Simulation summary

At the GGA-PBEsol level, VRh [Cmmm, orthorhombic] (-0.8% uniaxial strain along [001]) shows a min. optical phonon freq. at Γ (imag. as negative) of 140.5 cm^-1. According to GGA-PBEsol, Bi2O2Se [I4/mmm] has a min. optical phonon freq. at Γ (imag. as negative) of 52.67 cm^-1. At the GGA-PBEsol level, NaNbN₂ [R3̄m, rhombohedral] shows a min. optical phonon freq. at Γ (imag. as negative) of -89.08 cm^-1. At the GGA-PBEsol level, ZnPInS₄ [Imma, orthorhombic] shows a min. optical phonon freq. at Γ (imag. as negative) of -147.7 cm^-1. According to GGA-PBEsol, NbTiFe [Imma] has a min. optical phonon freq. at Γ (imag. as negative) of 61.92 cm^-1. At the MACE-MPA-0 (machine-learned potential) level, ordered Mg₀.₆Zn₀.₄O [C2/m, monoclinic] (-0.75% biaxial strain in the (010) plane) shows a min. optical phonon freq. at Γ (imag. as negative) of 130.4 cm^-1. According to r²SCAN, Nb₄B₂SnSe [P6̄m2, hexagonal] has a min. optical phonon freq. at Γ (imag. as negative) of 90.29 cm^-1. At the GGA-PBEsol level, Y3AlC [Pm-3m] (remark: doubtful: differences from other cells or methods may come from unequal k-meshes, smearings or other settings) shows a min. optical phonon freq. at Γ (imag. as negative) of 101.7 cm^-1. According to r²SCAN, Fr₂CdTe₂ [Ibam, orthorhombic] has a min. optical phonon freq. at Γ (imag. as negative) of 30.49 cm^-1, a mean high-frequency relative permittivity of 4.484 and a long-wavelength index of refraction (isotropic average) of 2.118. According to PET-OMAD-S (machine-learned potential), Hf₂Nb₂CN₃ [Pmmm, orthorhombic] has a min. optical phonon freq. at Γ (imag. as negative) of 98.92 cm^-1. According to r²SCAN, PdCuSn₂ [Fm3̄m, cubic] has a min. optical phonon freq. at Γ (imag. as negative) of 41.51 cm^-1. According to rVV10, VO₂ [P6₃mc, hexagonal] has a min. optical phonon freq. at Γ (imag. as negative) of -206.5 cm^-1. At the DFT-LDA level, cinnabar (HgS) [P3221] shows a min. optical phonon freq. at Γ (imag. as negative) of 31.25 cm^-1. At the GGA-PBEsol level, YAgO₂ [P6₃/mmc, hexagonal] (at 16 GPa) shows a min. optical phonon freq. at Γ (imag. as negative) of -29.23 cm^-1, a mean high-frequency relative permittivity of 5.489, a long-wavelength index of refraction (isotropic average) of 2.343 and an extraordinary minus ordinary refractive index of -0.134. According to SevenNet-0 (machine-learned potential), PtNi4 [I4/m] (-3% uniaxial strain along [110]) has a min. optical phonon freq. at Γ (imag. as negative) of 130.5 cm^-1. At the GGA-PBEsol level, Ca₂CuNiGe₂ [P4̄m2, tetragonal] shows a min. optical phonon freq. at Γ (imag. as negative) of 72.95 cm^-1, a phonon-induced electrical resistivity parallel to the basal plane at 300 K of 20.70 μΩ cm, a 300 K lattice-scattering resistivity along c of 84.19 μΩ cm, a λep of 0.377 and an electron mean free path (EMFP) at 300 K of 5.866 nm. At the GGA-PBEsol level, BaCa2SeO6 [R-3] (-2% biaxial strain in the (0001) plane) shows a min. optical phonon freq. at Γ (imag. as negative) of 97.78 cm^-1, a mean high-frequency relative permittivity of 3.909, a long-wavelength index of refraction (isotropic average) of 1.977 and an extraordinary minus ordinary refractive index of -0.014. According to GGA-PBEsol, Ga₃BP₄ [P4̄m2, tetragonal] (+2.25% biaxial strain in the (001) plane, other dimensions held) has a min. optical phonon freq. at Γ (imag. as negative) of 90.14 cm^-1. At the r²SCAN level, Rb₂ZnGeS₄ [I4̄2m, tetragonal] shows a min. optical phonon freq. at Γ (imag. as negative) of 53.98 cm^-1. According to GGA-PBEsol, Mg₂CdZnTe₄ [P4̄m2, tetragonal] (at 1.5 GPa) has a min. optical phonon freq. at Γ (imag. as negative) of 29.49 cm^-1, a mean high-frequency relative permittivity of 7.115 and a long-wavelength index of refraction (isotropic average) of 2.667. At the PET-MAD-S 1.6 (machine-learned potential) level, ZrW₂Si₆ [C222, orthorhombic] shows a min. optical phonon freq. at Γ (imag. as negative) of 147.4 cm^-1. At the r²SCAN level, TlZnRhI6 [P312] shows a min. optical phonon freq. at Γ (imag. as negative) of 24.26 cm^-1. According to HSE, PtNiGeSi [Pmm2] has a min. optical phonon freq. at Γ (imag. as negative) of 122.8 cm^-1. According to r²SCAN, Co2PtPdSi2 [P4mm] has a min. optical phonon freq. at Γ (imag. as negative) of 100.5 cm^-1.